Simulation summary

According to DFT (PBEsol), SiC (carborundum) in #156 has a cell volume of 126.7 Å³ and a number of formula units Z of 6.

At the SevenNet-l3i5 (machine-learned potential) level, UNaO₄ in #166 shows a unit cell volume (hexagonal axes) of 250.8 Å³, a number of formula units Z of 3 and a volume per atom of 13.93 Å³.

At the r2SCAN meta-GGA level, SnNa₃ in #139 shows a unit cell volume (Z = 2) of 220.6 Å³ and a volume per atom of 27.58 Å³.

According to r2SCAN+rVV10, Sn2AsBr in Amm2 has a volume of the conventional unit cell of 218.8 Å³ and a number of formula units Z of 2.

According to PET-MAD-S 1.6 (machine-learned potential), TaMo₂WO₈ in #10 has a unit cell volume (12 atoms) of 134.4 Å³.

According to r2SCAN+rVV10, ilmenite-type magnesium metastannate in #148 has a unit cell volume (hexagonal axes) of 335.8 Å³ and a number of formula units Z of 6.

According to r2SCAN meta-GGA, CaLa4Au5 in P4/mmm has a unit cell volume of 263.1 Å³ and a number of formula units Z of 1.

According to DFT (PBEsol), Ti6MoSn in Pm-3 has a conventional cell volume of 133.5 Å³ and a number of atoms in the cell of 8.

At the DFT (PBEsol) level, Ba₂Ca₂SbBiS in #107 shows a cell volume of 484.5 Å³, a number of formula units Z of 2 and a volume per atom of 34.61 Å³.

At the r2SCAN+rVV10 level, Sr5Ta6O20 in P-1 shows a unit cell volume of 851.3 Å³ and a number of formula units Z of 2.

At the r2SCAN meta-GGA level, Ir₂MgSe₄ in #227 shows a unit cell volume (Z = 8) of 1210 Å³ and a volume per atom of 21.61 Å³.

At the DFT-LDA level, cubic Laves phase yttrium dialuminide shows a conventional cell volume (24 atoms) of 462.9 Å³.